Simulation summary

| formula | symmetry | system | method | phonon frequency below which 50% of the heat is carried [1/cm] | phonon frequency below which 90% of the heat is carried [1/cm] |
|---|---|---|---|---|---|
| PdPtF6 | R-3 | at 600 K | r2SCAN | 53 | 97 |
| GaZrSbO₆ | No. 102 | at 300 K | r2SCAN | 79 | 221 |
| Sr2GdO4 | Pbam | at 600 K | r2SCAN | 59 | 159 |
| Ti₂V₄O₉ | No. 165 | at 300 K | r2SCAN+U | 88 | 219 |
| Mg₂C₃ | No. 58 | at 300 K | r2SCAN | 113 | 261 |
| Ba2MgAsP | Cmc21 | at 300 K | r2SCAN+rVV10 | 37 | 134 |
| Ba₂SiO₂S₂ | No. 11 | at 600 K | r2SCAN | 40 | 146 |
| BiSiSe₃ | No. 148 | at 300 K | r2SCAN+rVV10 | 24 | 69 |